DFT results

Ba2ZrTiO6 [Pmm2] | PBEsol | cell volume V 140.2 Å³ | number of formula units Z 1
YMn6AlSi5 [P4mm] | r²SCAN | volume of the unit cell 177.8 Å³ | number of formula units Z 1
ErScS3 [Pnma] | r²SCAN | unit cell volume 419.0 Å³ | number of atoms in the cell 20
NaBa2NpO6 [Fm-3m] | r²SCAN | unit-cell volume (40 atoms) 626.0 Å³
LiNbO3-type MgSnO3 | r²SCAN+rVV10 | unit-cell volume (hexagonal axes, 30 atoms) 331.2 Å³
Sr2GaVO6 [Fm-3m] | CHGNet 0.3.0 (machine-learned potential) | cell volume (Z = 4) 473.6 Å³ | volume per atom 11.84 Å³
Sr2NiCuP2 [Amm2] | PBEsol | cell volume V 236.1 Å³ | number of formula units Z 2
Pt2SSe2Te [P3m1] | LDA | conventional cell volume 120.5 Å³ | number of formula units Z 1 | volume per atom 20.08 Å³
In6NP5 [P3m1] | GFN1-xTB (tight binding) | unit-cell volume 301.3 Å³ | number of atoms in the cell 12
Ir3Cu2 [R-3m] | MACE-MPA-0 (machine-learned potential) | volume of the unit cell (hexagonal axes, 15 atoms) 204.8 Å³ | volume per atom 13.66 Å³
ScAgGa [Imm2] | PBEsol | volume of the unit cell (12 atoms) 215.9 Å³ | volume per atom 17.99 Å³
Pd6NiPtGe4Si4 [Cm] | MACE-MPA-0 (machine-learned potential) | conventional cell volume (32 atoms) 489.2 Å³